Calculated properties

When SnZnO3 in Cm, No. 8 is calculated with rigid-ion Morse (force field), the unit cell volume is 238.0 Å³ and the number of atoms in the cell is 20.
When Ru4CoNi3 in Imm2 is calculated with DFT (PBEsol), the cell volume is 192.0 Å³ and the number of atoms in the cell is 16.
We ran r2SCAN+U on mullite-type Mn2SmO5 and found that its conventional cell volume is 363.2 Å³ and its number of formula units Z is 4.
When Bi2In6SbSe3 in C2/m, No. 12 is calculated with BEEF-vdW, the unit cell volume (24 atoms) is 707.8 Å³.
We ran DFT (PBEsol) on monoclinic Ga2S3 and found that its unit cell volume (Z = 4) is 431.3 Å³ and its volume per atom is 21.56 Å³.
When Ti2FeO4 in C2/c, No. 15 is calculated with r2SCAN+U, the unit-cell volume is 318.4 Å³, the number of formula units Z is 4 and the volume per atom is 11.37 Å³.
When Ca2OCl2 in Ibam, No. 72 is calculated with DFT (r2SCAN), the conventional cell volume is 427.0 Å³ and the number of formula units Z is 4.
We ran GFN1-xTB (tight binding) on Sn2Si3Ge5 in C2 and found that its conventional cell volume is 494.1 Å³, its number of atoms in the cell is 20 and its volume per atom is 24.71 Å³.
We ran MACE-MPA-0+D3(BJ) (machine-learned potential) on ordered LiMg0.5Cd0.5Bi in P-4m2, No. 115 and found that its unit-cell volume (6 atoms) is 151.5 Å³.
When Ag2NaCl3 in I4/mmm, No. 139 is calculated with MS-PBEl, the conventional cell volume is 273.4 Å³ and the number of formula units Z is 2.
When NbBiLi2O6 in R-3, No. 148 is calculated with WC, the unit cell volume (hexagonal axes, 30 atoms) is 346.9 Å³.
When Cu2CoTi2 in I4/mmm, No. 139 is calculated with DFT (PBEsol), the conventional cell volume (10 atoms) is 128.1 Å³.
When Zn2HgS3 in P2_1, No. 4 is calculated with Stillinger-Weber (force field), the unit cell volume is 258.0 Å³, the number of atoms in the cell is 12 and the volume per atom is 21.50 Å³.
We ran DFT (PBEsol) on MoRu in P-6m2 and found that its unit-cell volume (Z = 1) is 28.62 Å³.
When Al6PAs4Sb in P3m1, No. 156 is calculated with DFT (r2SCAN), the unit cell volume is 281.9 Å³ and the number of formula units Z is 1.
We ran r2SCAN+rVV10 on Bi2GeTeO8 in P-1 and found that its unit cell volume is 144.8 Å³, its number of atoms in the cell is 12 and its volume per atom is 12.07 Å³.
We ran DFT (PBEsol) on ZrSiC2 in P3m1, No. 156 and found that its cell volume is 210.8 Å³ and its number of formula units Z is 4.
When HfTeSe4 in C2/m is calculated with DFT (LDA), the volume of the unit cell (12 atoms) is 294.9 Å³.
We ran DFT (PBEsol) on MgCdO2 in R3m and found that its conventional cell volume (hexagonal axes) is 167.8 Å³ and its number of atoms in the cell is 12.
When PrPt4In in F-43m is calculated with DFT (r2SCAN), the volume of the unit cell (24 atoms) is 451.9 Å³.
When GaNi6W in P4/mmm, No. 123 is calculated with DFT (PBEsol), the volume of the unit cell (Z = 1) is 90.07 Å³.
We ran BEEF-vdW on Hf6GaSb2 in P-62m and found that its unit cell volume is 192.0 Å³ and its number of atoms in the cell is 9.
We ran TPSS on Nb3Si in Pmmn, No. 59 and found that its unit cell volume is 133.1 Å³ and its number of atoms in the cell is 8.
We ran PET-OMAD-S (machine-learned potential) on Nb7TaN12 in Pm, No. 6 and found that its cell volume is 196.3 Å³ and its number of formula units Z is 1.
When Sr3AsSb in Pmmn, No. 59 is calculated with hybrid DFT (HSE06), the unit-cell volume is 356.7 Å³ and the number of formula units Z is 2.
We ran r2SCAN0 on RbBaP3O9·3H2O in P-1 and found that its unit cell volume (Z = 2) is 574.5 Å³.
When AlAu2Cd in P4/mmm, No. 123 is calculated with HISS+SOC, the unit-cell volume is 69.84 Å³ and the number of formula units Z is 1.
We ran BEEF-vdW on PdNb2 in I4/mcm, No. 140 and found that its unit cell volume is 213.1 Å³ and its number of formula units Z is 4.
When ordered Mg0.5Zn0.5O in Pm, No. 6 is calculated with MACE-MPA-0 (machine-learned potential), the unit cell volume is 147.6 Å³ and the number of atoms in the cell is 12.
When BiPbRb in P6_3mc, No. 186 is calculated with DFT (r2SCAN), the unit cell volume (Z = 2) is 256.2 Å³ and the volume per atom is 42.70 Å³.
When ZnLiSO4F in C2/c, No. 15 is calculated with PBEsol+D3 (remark: doubtful: it relaxed to a cell whose proportions differ from the given one's by over 8%), the unit cell volume (Z = 4) is 339.1 Å³.
We ran DFT (LDA) on MnTaVGe in F-43m, No. 216 and found that its conventional cell volume (16 atoms) is 214.9 Å³.